DFT results

Within r2SCAN meta-GGA, tetragonal Ag8Re (No. 139) (in the RePt8 lattice) is found to have a lowest optical phonon at the zone centre (negative if imaginary) of 117.1 cm⁻¹.

Within SG4, ZnCdSn2P3As (P1) (remark: doubtful: it includes the strain energy of another functional's geometry) is found to have a formation energy of -0.09 eV/atom.